* α-CdP2: r²SCAN Kurtz–Perry effective second-harmonic generation coefficient dKP 22.0 pm/V, d_max for E(2ω) ∥ E(ω) 37.0 pm/V, Miller coefficient 0.047 pm/V
* Ba2InGaO5 in Imma: r²SCAN Kurtz–Perry effective second-harmonic generation coefficient dKP 0.00 pm/V, d_max for E(2ω) ∥ E(ω) 0.00 pm/V
* Hg2BeTe3 in Cmc2_1: r²SCAN Kurtz–Perry effective second-harmonic generation coefficient dKP 84.1 pm/V, d_max for E(2ω) ∥ E(ω) 160 pm/V, Miller coefficient 0.106 pm/V
* LuInO3 in P6_3cm: r²SCAN Kurtz–Perry effective second-harmonic generation coefficient dKP 0.68 pm/V, d_max for E(2ω) ∥ E(ω) 0.75 pm/V, Miller coefficient 0.021 pm/V